{"compound": "MgInAl", "space_group": "C2/m", "method": "DFT (r2SCAN)", "mean Bader charge (Mg) [e]": 1.46, "mean Bader charge (In) [e]": -0.63, "mean Bader charge (Al) [e]": -0.83}
{"compound": "amorphous Zr17.6W11.8O70.6", "method": "r2SCAN+rVV10", "remark": "a learned potential made the glass; this method failed its lab check; its conductivities tend to be low", "Allen-Feldman thermal conductivity (600 K) [W/(m K)]": 0.857}
{"compound": "Ca2Bi", "space_group": "I4/mmm", "system": "electrons", "method": "r2SCAN + spin-orbit coupling", "remark": "The undoped crystal's own electrons and holes change the coefficient by 10 μV/K or more up to 10¹⁹ per cm³ at 300 K, up to 10²⁰ at 600 K and up to 10²⁰ at 900 K, and the second set's often at heavier doping and lower temperature too. Those values hang on the gap, and on giving electrons and holes the same relaxation time. r2SCAN usually makes a gap too narrow. HSE06 gives these bands a gap of 0.44 eV", "highest power factor over relaxation time (with a coefficient of at least 100 microvolt per K, 900 K) [×10¹⁰ W/(m K² s)]": 17}
{"compound": "rutile MgF2", "space_group": "P42/mnm", "system": "Cl on F's site", "method": "r2SCAN with HSE06 band edges", "zero phonon line (electron capture at charge +1) [eV]": 7.79, "relaxation energy (electron capture at charge +1) [eV]": 1.51, "mean phonon energy (electron capture at charge +1) [meV]": 58, "lower bound on the Huang Rhys factor (electron capture at charge +1)": 26.1, "classical barrier to nonradiative capture (electron capture at charge +1) [eV]": 6.55, "emission peak if radiative (electron capture at charge +1) [eV]": 6.29}
{"compound": "Nb-Ru-Ti-Al compound Nb2Ru4TiAl", "space_group": "P4/mmm", "system": "superlattice period 1 + 1", "method": "PET-OMat-S (machine-learned potential)", "elastic constant C44 [GPa]": 95.62, "Poisson's ratio (Hill average)": 0.317, "longitudinal speed of sound in a polycrystal [km/s]": 6.102, "transverse speed of sound in a polycrystal [km/s]": 3.157, "elastic Debye temperature [K]": 425.1}
{"compound": "Mg-Ag-Ga compound Mg2Ag2Ga3", "space_group": "C2/m", "method": "DFT (r2SCAN)", "states at the Fermi level per eV per atom of its element (Ag 4d)": 0.047, "states at the Fermi level per eV per atom of its element (Ga 4s)": 0.079, "states at the Fermi level per eV per atom of its element (Ga 4p)": 0.34}
{"compound": "scandium cobalt arsenide (Sc5Co2As)", "space_group": "Fmmm", "system": "Ge substitutional on As, 1 out of 4", "method": "r2SCAN+SOC", "density of states within about 0.4 eV of the Fermi level [states/eV per atom]": 0.944}
{"compound": "Ti2V2Co", "space_group": "I4/mmm", "method": "DFT (r2SCAN)", "mean Bader basin volume (Ti) [Å³]": 11.1, "mean Bader basin volume (V) [Å³]": 14.7, "mean Bader basin volume (Co) [Å³]": 18.1}
{"compound": "amorphous iron-tantalum-boron-phosphorus (70 at.% Fe, 5 at.% Ta, 18 at.% B and 7 at.% P)", "method": "DFT (r2SCAN)", "remark": "a learned potential made the glass", "harmonic heat capacity (500 K) [J/(g K)]": 0.450, "harmonic heat capacity (600 K) [J/(g K)]": 0.458}
{"compound": "Cr-Ru-Ir compound Cr2RuIr9", "space_group": "P4/mmm", "method": "DFT (r2SCAN)", "plasma frequency [eV]": 5.49, "rms Fermi velocity [×10⁵ m/s]": 4.66, "resistivity times mean free path [×10⁻¹⁶ Ω m²]": 8.29, "lowest plasma frequency [eV]": 3.36, "highest plasma frequency [eV]": 6.29, "resistivity times mean free path along best axis [×10⁻¹⁶ Ω m²]": 6.31}
{"compound": "K2NiAs2", "space_group": "Cmcm", "system": "electrons", "method": "r2SCAN + spin-orbit coupling", "remark": "The undoped crystal's own electrons and holes change the coefficient by 10 μV/K or more up to 10¹⁸ per cm³ at 300 K, up to 10¹⁹ at 600 K and up to 10²⁰ at 900 K, and the second set's often at heavier doping and lower temperature too. Those values hang on the gap, and on giving electrons and holes the same relaxation time. r2SCAN usually makes a gap too narrow. HSE06 gives these bands a gap of 1.41 eV", "Seebeck coefficient at 300 K (doping 1e+18 per cm³) [μV/K]": -506, "Seebeck coefficient at 300 K (doping 1e+19 per cm³) [μV/K]": -319, "Seebeck coefficient at 300 K (doping 1e+20 per cm³) [μV/K]": -139, "Seebeck coefficient at 300 K (doping 1e+21 per cm³) [μV/K]": -65}
{"compound": "cubic MgIn2S4(100) with a cubic Bi4Ge3O12(100) overlayer", "method": "r2SCAN+rVV10", "work of separation [J/m²]": 1.05, "shortest distance across [Å]": 1.89, "interface dipole [eV]": -0.21}
{"compound": "As4Ni2Pd2TiZr2", "space_group": "Pm", "method": "r2SCAN + spin-orbit coupling", "remark": "The undoped crystal's own electrons and holes change the coefficient by 10 μV/K or more up to 10²⁰ per cm³ at 300 K, up to 10²¹ at 600 K and up to 10²¹ at 900 K, and the second set's often at heavier doping and lower temperature too. Those values, of which some even have their sign reversed, hang on the overlap, and on giving electrons and holes the same relaxation time. r2SCAN can close a real gap. HSE06 gives these bands no gap", "undoped Seebeck coefficient (best conducting, 300 K) [μV/K]": 7, "undoped Seebeck coefficient (best conducting, 600 K) [μV/K]": 28, "undoped Seebeck coefficient (best conducting, 900 K) [μV/K]": 35, "undoped Seebeck coefficient (second, 300 K) [μV/K]": -15, "undoped Seebeck coefficient (second, 600 K) [μV/K]": -35, "undoped Seebeck coefficient (second, 900 K) [μV/K]": -40}
{"compound": "Cl6Cs2GeHg", "space_group": "Fm-3m", "method": "r2SCAN+rVV10", "electrons per atom (filled shells, Ge 4p)": 1.6, "electrons per atom (filled shells, Cl 3p)": 5.6, "band centre from the valence band top (filled shells, Cl 3p) [eV]": -2.91}
{"compound": "rubidium cerium yttrium selenide (Rb3Ce2YSe6)", "space_group": "C2/m", "method": "hybrid DFT (HSE06)", "calculated band gap [eV]": 2.95}
{"compound": "CsNdCr2O8", "space_group": "P2/c", "method": "DFT (r2SCAN)", "remark": "4f levels left out", "energy above hull [meV/atom]": 0.0, "density [g/cm³]": 4.19}
{"compound": "vanadia (V2O5)", "space_group": "Pbam", "method": "DFT (r2SCAN)", "shear modulus [GPa]": 26.9, "Young's modulus [GPa]": 64.7, "Poisson ratio": 0.20, "density [g/cm³]": 3.16, "hydrostatic bulk modulus [GPa]": 26.8, "universal anisotropy index": 6.1, "expt.": "V2O5 (Pmmn): density = 3.357 g/cm³, bulk modulus = 50 GPa"}
{"compound": "Mo3Cr23Fe2Zn2", "space_group": "Amm2", "method": "DFT (PBEsol)", "formation energy [eV/atom]": 0.06}
{"compound": "Ca-Rh-In compound Ca2Rh2In3", "space_group": "C2/m", "method": "DFT (r2SCAN)", "field gradient Vzz (Ca) [×10²¹ V/m²]": -3.18, "field gradient's asymmetry (Ca)": 0.15, "quadrupole coupling size (Ca) [MHz]": 3.14, "highest NQR line (Ca) [MHz]": 0.671, "field gradient Vzz (Rh) [×10²¹ V/m²]": -8.26, "field gradient's asymmetry (Rh)": 0.57}
{"compound": "rubidium thallium calcium chloride (Rb3Tl3CaCl8)", "space_group": "R-3m", "method": "r2SCAN+rVV10", "field gradient Vzz (Rb) [×10²¹ V/m²]": 2.79, "field gradient's asymmetry (Rb)": 0.88, "quadrupole coupling size (Rb) [MHz]": 9.00, "highest NQR line (Rb) [MHz]": 5.04, "field gradient Vzz (Tl) [×10²¹ V/m²]": 5.56, "field gradient's asymmetry (Tl)": 0.50}
{"compound": "amorphous IGTO (In:Ga:Sn = 77:17:6)", "method": "r2SCAN+rVV10", "remark": "a learned potential made the glass", "Cahill-Pohl minimum thermal conductivity at 300 K [W/(m K)]": 0.92, "Cahill-Pohl minimum thermal conductivity at high temperature [W/(m K)]": 1.0, "longitudinal speed of sound [km/s]": 5.11, "transverse speed of sound [km/s]": 2.53}
{"compound": "cesium actinium molybdenum oxide (CsAcMo2O7)", "space_group": "P4/mmm", "method": "r2SCAN+U", "electron density of states mass [m_e]": 8.9, "effective density of conduction states at 300 K [per cm³]": 6.7e+20, "distance to the next conduction band of its spin [eV]": 0.00, "hole mass [m_e]": 2.3, "hole density of states mass [m_e]": 5.7, "effective density of valence states at 300 K [per cm³]": 3.4e+20}
{"compound": "B4BaLa2O12Th", "space_group": "P-1", "system": "(1 1 0) face", "method": "DFT (r2SCAN)", "surface energy [J/m2]": 0.73}
{"compound": "calcite calcium carbonate", "space_group": "R-3c", "method": "r2SCAN+rVV10", "formation energy [eV/atom]": -2.47, "expt.": "formation enthalpy = -1206.8 kJ/mol (calcite, 298 K, assessed for consistency with phase equilibria)"}